Simulation summary

VOF in P21/c, monoclinic by DFT (PBE) → net magnetic moment 2.00 μB/formula unit
PbZr(AsO4)2 in C2/m, monoclinic by r2SCAN meta-GGA → net magnetic moment 0.00 μB/formula unit
GeS2 in P21/c, monoclinic by rev-vdW-DF2 → net magnetic moment 0.00 μB/formula unit
MgZn2-type ScRe2 by r2SCAN meta-GGA → net magnetic moment 0.00 μB/formula unit
CdCl2-type FeCl2 by r2SCAN+D4 (remark: in its own antiferromagnetic order) → net magnetic moment 0.00 μB/formula unit
La5AuTe4 in I4/mmm, tetragonal by r2SCAN meta-GGA → net magnetic moment 0.00 μB/formula unit
Tb2Cu2Cd in Cmmm by r2SCAN meta-GGA (remark: 4f moments left out) → net magnetic moment 0.00 μB/formula unit
Na2Mg2NiGa4Al18Ti2O41 in C2/m, monoclinic by r2SCAN meta-GGA → net magnetic moment 0.00 μB/formula unit
BNO4 in Cc by r2SCAN+rVV10 → net magnetic moment 0.00 μB/formula unit
CsMnO2 in I-4, tetragonal by r2SCAN+U → net magnetic moment 4.0 μB/formula unit
Co4PtNi in P-6m2 by HSE06 hybrid DFT (remark: another spin order may be lower) → net magnetic moment 9.72 μB/formula unit
La5Pt6 in Cmmm, orthorhombic by r2SCAN meta-GGA → net magnetic moment 0.00 μB/formula unit
SrAc2Te4 in C2/m, monoclinic by r2SCAN+rVV10 → net magnetic moment 0.00 μB/formula unit
In2BiP in I-42d by HSE06 hybrid DFT → net magnetic moment 0.00 μB/formula unit
La2CoMnO6 in R-3, rhombohedral by r2SCAN+U → net magnetic moment 6.0 μB/formula unit
YCCl in C2/m, monoclinic by r2SCAN+rVV10 → net magnetic moment 0.00 μB/formula unit
LiAsO2 in Iba2, orthorhombic by r2SCAN meta-GGA → net magnetic moment 0.00 μB/formula unit
chalcopyrite MgSiAs2 in I-42d, tetragonal by r2SCAN+rVV10 → net magnetic moment 0.00 μB/formula unit
PbSe2 in Fd-3m by r2SCAN meta-GGA → net magnetic moment 0.00 μB/formula unit
W17O47 in P2/m by HSE06 hybrid DFT → net magnetic moment 2.00 μB/formula unit
RhSn7O16 in R-3, rhombohedral by r2SCANh → net magnetic moment 0.00 μB/formula unit
IrPdCo2Si2 in P4mm, tetragonal by HSE06 hybrid DFT (remark: another spin order may be lower) → net magnetic moment 3.01 μB/formula unit
CeTiN2 in R-3m, rhombohedral by r2SCAN meta-GGA → net magnetic moment 0.00 μB/formula unit
MnCdAl4O8 in F-43m, cubic by LDA+U (remark: another spin order may be lower) → net magnetic moment 5.00 μB/formula unit
Cu3PaSe4 in P-43m, cubic by r2SCAN+rVV10 → net magnetic moment 0.00 μB/formula unit
K4InCl5 in I4/m, tetragonal by r2SCAN+rVV10 → net magnetic moment 0.00 μB/formula unit
ScAu8 in I4/mmm by r2SCAN meta-GGA → net magnetic moment 0.00 μB/formula unit
Zn12HfGe5O24 in P1, triclinic by r2SCANh → net magnetic moment 0.00 μB/formula unit
AgCd2GaTe4 in I-42m, tetragonal by r2SCAN+rVV10 → net magnetic moment 0.00 μB/formula unit
ZrBr2 in P63/mmc, hexagonal by rev-vdW-DF2 → net magnetic moment 0.00 μB/formula unit
Nb2SbH2Te3 in Pm by r2SCAN meta-GGA → net magnetic moment 0.00 μB/formula unit
Pr3HfAs2F7 in P63/mmc, hexagonal by r2SCAN meta-GGA (remark: 4f moments left out) → net magnetic moment 0.00 μB/formula unit